Simulation summary

r2SCAN+rVV10 shifted to the HSE06 gap run on C₁₄H₁₂N₂O₃S [P1̄] finished: onset of direct absorption at 1 per μm = 3.36 eV, calculated onset above band gap = 0.08 eV, onset of direct absorption at 10 per μm = 4.36 eV, direct absorption at 589 nm = 0.00 per μm, efficiency of an ideal solar cell 0.5 μm thick by direct absorption = 1.8 %
r2SCAN run on Cs₂F₆O₂ [P1] finished: energy above hull = 29 meV/atom, cohesive energy = 2.47 eV/atom, density = 3.39 g/cm³
r2SCAN+rVV10 run on BaSbF [P21/m] finished: bulk modulus = 44 GPa
r2SCAN run on KRuRhAs2 [I-4m2] finished: mean Bader charge (K) = 0.80 e, mean Bader charge (Ru) = -0.05 e, mean Bader charge (Rh) = -0.27 e, mean Bader charge (As) = -0.25 e
r2SCAN run on Sc2ZnN [Cmcm] finished: field gradient Vzz (Zn) = 6.90 ×10²¹ V/m², field gradient's asymmetry (Zn) = 0.00, quadrupole coupling size (Zn) = 20.4 MHz, highest NQR line (Zn) = 6.11 MHz, field gradient Vzz (N) = 0.44 ×10²¹ V/m², field gradient's asymmetry (N) = 0.27
r2SCAN run on CrO₆PdSn [P4₂nm] finished: volume = 10.7 Å³/atom
r2SCAN run on C40 Ge₂Nb finished: volume = 16.2 Å³/atom
r2SCAN+rVV10 and r2SCAN run on Cd₄MgSe₅ [I4̄] finished: largest longitudinal e = 0.26 C/m², largest longitudinal d = 5.9 pC/N, largest shear d = 10.2 pC/N, size of hydrostatic d = 0.0 pC/N, largest longitudinal g = 71.9 mV m/N, largest thickness coupling k2 = 1.0 %
r2SCAN run on Al₄Ca₂Ge₂Ni [I4/mmm] finished: interband ε2 (3 eV) = 22, interband ε2 (5 eV) = 8.2
r2SCAN+rVV10 run on C₁₄H₁₁N₂NdO₁₁ [P1̄] finished: electrons per atom (filled shells, C 2p) = 2.5, band centre from the valence band top (filled shells, C 2p) = -5.10 eV, electrons per atom (filled shells, O 2p) = 4.8, band centre from the valence band top (filled shells, O 2p) = -3.07 eV
r2SCAN+rVV10 run on BiU [R3̄m] finished: unscreened plasma energy of free electrons = 1.97 eV, least unscreened plasma energy over polarisations = 1.77 eV, lowest plasmon = 10.58 eV, sunlight absorbed by an opaque piece = 60 %, daylight through a 10 nm film = 37 %, width of hyperbolic range = 0.00 eV
r2SCAN run on La2RhIr3P4 [P-4m2] finished: magnetisation = 0.019 T, spin polarisation at Fermi level = 14 %
r2SCAN run on PdPt₅V₄ [P4/mmm] finished: mean Bader basin volume (V) = 9.7 Å³, mean Bader basin volume (Pd) = 14.6 Å³, mean Bader basin volume (Pt) = 18.1 Å³
r2SCAN run on InSe₈V₄ [R3̄m] finished: volume = 22.9 Å³/atom
r2SCAN run on Ca₂PbSn₃Sr₂Te₈ [C2/m] finished: energy of mixing from SrCaSn2Te4 and SrCaPb2Te4 in the P2/m structure = -0.987 meV/atom
r2SCAN run on wurtzite CdSe [P63mc] finished: mean lattice thermal conductivity at 300 K = 8.352 W/(m K), lattice thermal conductivity across the c axis at 300 K = 8.300 W/(m K), lattice thermal conductivity along the c axis at 300 K = 8.457 W/(m K), mean lattice thermal conductivity at 300 K with a single isotope of each element = 8.572 W/(m K); vs observed: thermal conductivity 6.2 W/(m K) (wurtzite, single crystal), thermal conductivity 6.2 W/(m K) (hexagonal, point group 6mm, single crystal, in the basal plane, 293 K), thermal conductivity 6.9 W/(m K) (hexagonal, point group 6mm, single crystal, along c, 293 K)
r2SCAN+rVV10 run on BaPdSbSn [Cmcm] finished: states at the Fermi level = 0.41 per eV per atom
r2SCAN run on Ga₃Ge₂PtSr₃ [P6̄2m] finished: energy of formation = -0.64 eV/atom
r2SCAN+U run on MgNiCm2O6 [R-3] finished: energy above hull = 51 meV/atom, density = 10.11 g/cm³, net moment = 0.00 μB per formula unit, formation energy with spin-orbit coupling = -2.671 eV/atom
HSE06 run on Ge₂K₃Nb₃O₁₃ [P6̄2m] finished: calculated band gap = 3.96 eV
r2SCAN run on O₅Sb₂ [C2/c], (100) surface, O termination above Sb finished: filled surface states above valence top = 0.57 eV, tensile surface stress averaged over directions = 1.8 N/m
r2SCAN run on Ca₂O₅W [Pnma] finished: electron density of states mass = 2.3 m_e, effective density of conduction states at 300 K = 8.9e+19 per cm³, distance to the next conduction band = 0.00 eV, hole mass = 2.8 m_e, hole density of states mass = 6.1 m_e, effective density of valence states at 300 K = 3.7e+20 per cm³
HSE06 run on Cs2NaCoH6 [P-3m1] finished: calculated least direct gap = 4.23 eV, calculated band gap with spin-orbit coupling = 4.16 eV
rSCAN run on PdNi2 [P-3m1], -0.75% biaxial strain in the (0001) plane finished: density of states within about 0.2 eV of the Fermi level = 1.250 states/eV per atom, mean Fermi velocity = 3.077 10⁵ m/s, spin polarisation near the Fermi level = -75.23 %, largest spin moment on one atom = 0.900 μB